Computed values

Ca4MgSn5F30 (P-1)
functional: DFT (r2SCAN)
electron effective mass for density of states calculations: 0.75 m0
hole density-of-states effective mass: 20.54 m0
smallest splitting between the lowest and next conduction bands near the conduction band minimum: 0.88 eV
effective electron mass m_n* in the direction of lowest mass: 0.74 m0
effective electron mass m_n* in the direction of largest mass: 0.78 m0
abs(E_c↑ − E_c↓): 0.00 eV